CsB₃O₃F₂(OH)₂ in P2₁/c / HSE06 / calculated direct band gap 7.98 eV / calculated Eg (with SOC) 7.98 eV
Cs2NaNdI6 in Fm-3m / HSE06 (remark: 4f levels left out) / calculated direct band gap 4.03 eV / calculated Eg (with SOC) 3.79 eV / calculated smallest same-k valence-to-conduction gap with SOC 3.79 eV
Li₂ScIO₆ in R3 / r2SCAN / calculated direct band gap 3.70 eV / calculated Eg (with SOC) 3.44 eV
C₄HN₇O₃ in P2₁/c / HSE06 / calculated direct band gap 3.41 eV / calculated Eg (with SOC) 3.25 eV
MgMn₂Se₃ in P6₃/mcm / HSE06 / calculated direct band gap 3.00 eV
ThPo₂ in P3̄m1 / r²SCAN+U+rVV10 / calculated direct band gap 1.65 eV
Sr₃SnSeS₃ in R3m / HSE06 / calculated direct band gap 1.70 eV / calculated Eg (with SOC) 1.59 eV
ScAsS in Pnma / HSE06 / calculated direct band gap 0.74 eV / calculated Eg (with SOC) 0.46 eV